DFT results

formula	symmetry	theory	result
hexagonal ordered Ge$_{1.5}$Si$_{1.5}$N$_4$	P$\bar{6}$	DFT-PBE	volume of the conventional unit cell (14 atoms) 162.7 Å³
monoclinic K$_2$Ti$_5$Te$_8$	Pm	DFT-r2SCAN	cell volume (15 atoms) 423.0 Å³
orthorhombic Na$_3$Al$_2$(PO$_4$)$_2$F$_3$	Cmc2$_1$	DFT-r2SCAN	volume of the conventional unit cell (Z = 4) 799.2 Å³
hexagonal CrAl$_5$	P6$_3$22	DFT-PBEsol	volume of the conventional unit cell (Z = 2) 173.2 Å³
orthorhombic LaNiAl$_2$	Cmcm	DFT-r2SCAN	unit-cell volume 317.4 Å³; number of formula units Z 4
alpha-RuP4	P21/c	DFT-r2SCAN	volume of the unit cell 154.5 Å³; number of atoms in the cell 10
tetragonal TlGaSe$_2$	I$\bar{4}$m2	DFT-r2SCAN	cell volume V (8 atoms) 210.8 Å³; volume per atom 26.35 Å³
cubic GeC$_7$	P$\bar{4}$3m	PET-OMat-S (machine-learned potential)	cell volume V (8 atoms) 57.73 Å³; volume per atom 7.216 Å³
monoclinic TaHfC$_2$	C2/m	DFT-PBE	cell volume V (24 atoms) 284.0 Å³
Rb2RuCl4Br2	I4/mmm	DFT (LDA)	cell volume V (18 atoms) 454.9 Å³
hcp Cu	-	PET-OMAD-S (machine-learned potential)	unit cell volume (2 atoms) 22.67 Å³; volume per atom 11.34 Å³
Hf2TlC	P63/mmc	DFT-r2SCAN	unit cell volume 141.4 Å³; number of formula units Z 2
MgZnTe2	Pmn21	DFT-PBE	volume of the unit cell 255.5 Å³; number of atoms in the cell 8
tetragonal LaCdAsO	P4/nmm	DFT-PBEsol	unit cell volume (Z = 2) 159.6 Å³
Ni2PtAg3Bi6	R-3	r2SCAN+rVV10	unit-cell volume (hexagonal axes, 36 atoms) 821.9 Å³
hexagonal HfZrN$_2$	P6$_3$/mmc	DFT-r2SCAN	unit cell volume 94.96 Å³; number of formula units Z 2; volume per atom 11.87 Å³
Y2BiC2	I4/mmm	DFT-PBEsol	cell volume (Z = 2) 198.9 Å³
geikielite (MgTiO$_3$)	R$\bar{3}$	PET-OMat-S (machine-learned potential)	unit cell volume (hexagonal axes) 316.5 Å³; number of formula units Z 6
orthorhombic W$_2$Ni$_3$Co$_3$	Amm2	DFT-PBEsol	cell volume 180.8 Å³; number of atoms in the cell 16
Hg24Cd7RuSe32	P1	r2SCAN+rVV10	volume of the conventional unit cell 1829 Å³; number of formula units Z 1; volume per atom 28.58 Å³
layered lithium cobalt dioxide	-	optB86b-vdW	unit cell volume (hexagonal axes) 96.24 Å³; number of atoms in the cell 12
orthorhombic Sc$_2$FeSi$_2$	Immm	DFT-r2SCAN	unit cell volume 163.1 Å³; number of formula units Z 2
cubic HfZr$_3$N	Pm$\bar{3}$m	DFT-r2SCAN	volume of the unit cell (Z = 1) 94.24 Å³
Pd4Au3Hg	Im-3m	DFT-r2SCAN	volume of the conventional unit cell 265.0 Å³; number of formula units Z 2; volume per atom 16.56 Å³